DFT results

crystal	space group	case	method	dopant acceptor level above the valence-band top [eV]	defect's deepest level, from the nearer band edge [eV]
LiMg₃AlTe₅ (lithium magnesium aluminum telluride)	C222	Na_Mg	r2SCAN, against HSE06's band edges	0.86	0.86
Tl₃Ga₃TeO₁₄As₂	P321	Zn_Ga	r2SCAN, against HSE06's band edges	1.12	1.12
ordered ZnTe₀.₅S₀.₅	I4̄2d	P_S	r2SCAN, against HSE06's band edges	0.43	0.43